Calculated properties

Within BLYP, NiAl3 (space group Cmcm) is found to have a DOS within ~0.2 eV of E_F of 0.294 states/eV per atom.

AuGa2 on ZnS(110) was studied in r2SCAN with HSE06 band edges (remark: this method failed a lab check: a barrier's change between two contacts on one III–V crystal; this method failed a lab check: a barrier's change between two nitrides or other such compounds on Si or Ge), where its Φ_Bn equals 1.31 eV and its Φ_Bp equals 2.05 eV.

CaCu2SiSe3Te (space group Amm2) (Cm order with 41% unlike pairs) was studied in B1WC, where its theoretical E_gap equals 1.9 eV.

Within r2SCAN+rVV10, MnGaGe (space group P4/nmm) (-2.4% biaxial strain in the (100) plane) is found to have a volume per atom of 15 Å³/atom.

orthorhombic In3VF6 (indium vanadium fluoride) (space group Pnnm, No. 58) was studied in r2SCAN+U, where its elastic constant C11 equals 28.8 GPa, its elastic constant C12 equals 22.1 GPa, its elastic constant C13 equals 15.1 GPa, its elastic constant C22 equals 48.7 GPa, its elastic constant C23 equals 22.1 GPa and its elastic constant C33 equals 48.9 GPa.

non-crystalline As19Sb23Se58 (at.%) was studied in r2SCAN+rVV10 (remark: a learned potential made the glass), where its density equals 4.829 g/cm³, its elastic modulus equals 16.344 GPa, its average CN equals 2.497, its bond length averaged over all bonds equals 2.555 Å and its formation energy relative to the pure elements equals -0.112 eV per atom.

Within LDA, a tetragonal Ca-Sc-Pt compound CaSc2Pt3(110) slab (space group P4/mmm, No. 123) (film thickness 9.2 Å) (remark: doubtful) is found to have a DOS within ~0.2 eV of E_F of 0.523 states/eV per atom.

Within r2SCAN+D3(BJ), As2O3 (space group R3m) (-3% uniaxial strain along [1-100]) is found to have an electron effective mass of 1.22 m0.

trigonal PtSeTe (space group P3m1, No. 156) was studied in LDA (VWN), where its DOS within ~0.4 eV of E_F equals 0.382 states/eV per atom.

Within the RPA on formation and cohesion (on r2SCAN's orbitals), HfTiPd6 (space group Fm-3m) is found to have a cohesive energy E_coh from ACFDT-RPA of 4.86 eV per atom.

orthorhombic Ba2ScAlSe5 (barium scandium aluminum selenide) (space group Cmc21, No. 36) was studied in r2SCAN+rVV10, where its elastic constant C44 equals 17.0 GPa, its elastic constant C55 equals 37.0 GPa and its elastic constant C66 equals 28.9 GPa.

Within r2SCAN, ScCu2P2 (space group I4/mmm) is found to have a density of 5.43 g/cm³, a crystal binding energy relative to isolated atoms of 4.30 eV per atom and a total density of states (TDOS) at E_F of 0.35 per eV per atom.